Ca2NiPt3Sb4 in P-4m2, #115 / DFT (r2SCAN) / ΔE_hull: 112 meV per atom / cohesive energy: 4.30 eV per atom / electronic density of states at the Fermi level N(EF): 0.48 per eV per atom / bare linear specific-heat coefficient γb: 11.2 mJ/(mol K²) / D_calc: 9.10 g/cm^3 / spin-orbit-corrected formation energy per atom: -0.677 eV per atom
CuO3Pd in Cmc21, #36 / DFT (r2SCAN) / ΔE_hull: 80 meV per atom / cohesive energy: 3.81 eV per atom / electronic density of states at the Fermi level N(EF): 0.36 per eV per atom / bare linear specific-heat coefficient γb: 4.20 mJ/(mol K²) / D_calc: 6.95 g/cm^3
Y6PtBi2 in P-62m / r2SCAN+rVV10 / ΔE_hull: 9 meV per atom / cohesive energy: 5.01 eV per atom / electronic density of states at the Fermi level N(EF): 0.55 per eV per atom / bare linear specific-heat coefficient γb: 11.70 mJ/(mol K²) / D_calc: 7.52 g/cm^3 / spin-orbit-corrected formation energy per atom: -0.845 eV per atom
Cu4GaLa in Cmmm, #65 / DFT (r2SCAN) / ΔE_hull: 8 meV per atom / cohesive energy: 4.00 eV per atom / electronic density of states at the Fermi level N(EF): 0.48 per eV per atom / bare linear specific-heat coefficient γb: 6.78 mJ/(mol K²) / D_calc: 7.95 g/cm^3